First-principles data

## Nb5As4 (I4/m)
r²SCAN results
unscreened intraband plasma energy: 2.43 eV
minimum unscreened plasma energy over polarizations: 2.06 eV
lowest volume plasmon energy Ep: 20.49 eV
αs (opaque sample): 46 %
daylight transmittance of a 10 nm film: 27 %
width of the photon-energy range with hyperbolic dispersion: 0.00 eV

## WCoP (Pnma)
r²SCAN results
unscreened intraband plasma energy: 2.66 eV
minimum unscreened plasma energy over polarizations: 1.92 eV
αs (opaque sample): 46 %
daylight transmittance of a 10 nm film: 18 %
width of the photon-energy range with hyperbolic dispersion: 0.00 eV
mean imaginary dielectric constant ε₂ due to interband transitions at wavelengths of 800 to 2500 nm: 35

## TiPtAl (P-62m)
r²SCAN results
unscreened intraband plasma energy: 2.64 eV
minimum unscreened plasma energy over polarizations: 0.76 eV
lowest volume plasmon energy Ep: 14.54 eV
plasmonic quality factor −ε1/ε2 at 633 nm: 0.01
αs (opaque sample): 42 %
daylight transmittance of a 10 nm film: 19 %

## Mn2Ni4GaAl (P4/mmm)
r²SCAN results
unscreened intraband plasma energy: 6.61 eV
minimum unscreened plasma energy over polarizations: 6.03 eV
lowest volume plasmon energy Ep: 16.31 eV
αs (opaque sample): 40 %
daylight transmittance of a 10 nm film: 32 %
width of the photon-energy range with hyperbolic dispersion: 0.00 eV

## SrCaRh2N2 (P-4m2)
r²SCAN results
unscreened intraband plasma energy: 5.17 eV
minimum unscreened plasma energy over polarizations: 2.26 eV
lowest volume plasmon energy Ep: 10.78 eV
plasmonic quality factor −ε1/ε2 at 633 nm: 0.65
αs (opaque sample): 42 %

## Y4PdPt5 (C2/m)
r²SCAN results
unscreened intraband plasma energy: 3.47 eV
minimum unscreened plasma energy over polarizations: 3.09 eV
lowest volume plasmon energy Ep: 10.86 eV
αs (opaque sample): 44 %
daylight transmittance of a 10 nm film: 26 %
width of the photon-energy range with hyperbolic dispersion: 0.00 eV

## TiPt3Zn2 (P-3m1)
r²SCAN results
unscreened intraband plasma energy: 4.04 eV
minimum unscreened plasma energy over polarizations: 3.73 eV
lowest volume plasmon energy Ep: 18.34 eV
plasmonic quality factor −ε1/ε2 at 633 nm: 0.24
αs (opaque sample): 40 %
daylight transmittance of a 10 nm film: 34 %

## Mg5Pt (P-62m)
r²SCAN results
unscreened intraband plasma energy: 6.47 eV
minimum unscreened plasma energy over polarizations: 6.33 eV
lowest volume plasmon energy Ep: 11.57 eV
plasmonic quality factor −ε1/ε2 at 633 nm: 0.37
αs (opaque sample): 27 %
daylight transmittance of a 10 nm film: 18 %

## CuZn (Pnma)
r²SCAN results
unscreened intraband plasma energy: 9.01 eV
minimum unscreened plasma energy over polarizations: 8.60 eV
lowest volume plasmon energy Ep: 12.18 eV
plasmonic quality factor −ε1/ε2 at 633 nm: 3.6
αs (opaque sample): 18 %
daylight transmittance of a 10 nm film: 48 %

## AgInGa6 (Pmm2)
r²SCAN results
unscreened intraband plasma energy: 7.73 eV
minimum unscreened plasma energy over polarizations: 6.50 eV
lowest volume plasmon energy Ep: 12.57 eV
plasmonic quality factor −ε1/ε2 at 633 nm: 0.93
αs (opaque sample): 17 %
daylight transmittance of a 10 nm film: 9 %

## TiFeNiZn (F-43m)
r²SCAN results
unscreened intraband plasma energy: 2.02 eV
lowest volume plasmon energy Ep: 15.20 eV
αs (opaque sample): 42 %
daylight transmittance of a 10 nm film: 20 %
mean imaginary dielectric constant ε₂ due to interband transitions at wavelengths of 800 to 2500 nm: 42

## Ag12Ga3Sn (P4/mmm)
r²SCAN results
unscreened intraband plasma energy: 7.44 eV
minimum unscreened plasma energy over polarizations: 7.08 eV
plasmonic quality factor −ε1/ε2 at 633 nm: 3.8
αs (opaque sample): 16 %
daylight transmittance of a 10 nm film: 45 %
width of the photon-energy range with hyperbolic dispersion: 0.00 eV